Calculated properties

Crystal	Symmetry	Functional	Result
lanthanum orthoantimonate	P2₁/c	DFT (r2SCAN)	principal component of the electric field gradient at the lanthanum site 18.1 ×10²¹ V/m²; asymmetry parameter of the electric field gradient at La 0.50; absolute value of eQV_zz/h at the lanthanum nucleus 89.9 MHz; frequency of the uppermost La NQR line 18.8 MHz; principal component of the electric field gradient at the antimony site 7.28 ×10²¹ V/m²; asymmetry parameter of the electric field gradient at Sb 0.06
Cu2ZrGe	Cmcm	DFT (r2SCAN)	principal component of the electric field gradient at the copper site 1.32 ×10²¹ V/m²; asymmetry parameter of the electric field gradient at Cu 0.96; absolute value of eQV_zz/h at the copper nucleus 7.01 MHz; frequency of the uppermost Cu NQR line 4.01 MHz; principal component of the electric field gradient at the zirconium site 2.64 ×10²¹ V/m²; asymmetry parameter of the electric field gradient at Zr 0.75